Simulation summary

We ran DFT (r2SCAN) on In2Sc3P2N3 in C2/m and found that its volume of the conventional unit cell is 313.4 Å³ and its number of formula units Z is 2.
When MoCo3Ge4 in R3, no. 146 is calculated with DFT (r2SCAN), the volume of the conventional unit cell (hexagonal axes, Z = 3) is 319.7 Å³ and the volume per atom is 13.32 Å³.
We ran MS-B86bl on HfLu2Au in P4/mmm, no. 123 and found that its volume of the conventional unit cell (Z = 1) is 92.94 Å³.
When Pb4HgSe3Te2 in R3m, no. 160 is calculated with DFT (r2SCAN), the volume of the conventional unit cell (hexagonal axes, Z = 3) is 906.0 Å³.
We ran PET-OMAD-S (machine-learned potential) on In3As2Sb in I-4m2, no. 119 and found that its volume of the conventional unit cell (Z = 2) is 363.5 Å³.
We ran DFT (r2SCAN) on LaRh2Zn4 in P42/mnm and found that its volume of the conventional unit cell (14 atoms) is 237.4 Å³.
When LaSbFe2O6 in R32, no. 155 is calculated with DFT-PBEsol, the volume of the conventional unit cell (hexagonal axes) is 331.3 Å³, the number of formula units Z is 3 and the volume per atom is 11.04 Å³.
When BaAgCuAs2 in P4/nmm, no. 129 is calculated with r²SCAN+rVV10+SOC, the volume of the conventional unit cell (Z = 2) is 210.9 Å³.
When LiMgAlH6 in P321, no. 150 is calculated with DFT (r2SCAN), the volume of the conventional unit cell (Z = 3) is 237.9 Å³ and the volume per atom is 8.810 Å³.
We ran DFT-PBEsol on V4Au2CN in P-3m1, no. 164 and found that its volume of the conventional unit cell is 96.15 Å³ and its number of formula units Z is 1.
When RbBaSrTlI6 in R3, no. 146 is calculated with vdW-DF2, the volume of the conventional unit cell (hexagonal axes) is 1632 Å³ and the number of formula units Z is 3.
We ran rev-vdW-DF2 on ordered Sn0.5Si0.5O2 in Cmmm, no. 65 and found that its volume of the conventional unit cell (12 atoms) is 123.1 Å³.